{"compound": "CoAgCu2Al6", "space_group": "P3m1", "method": "HSE06 hybrid DFT", "conventional cell volume (Z = 1) [Å³]": 149.6, "volume per atom [Å³]": 14.96}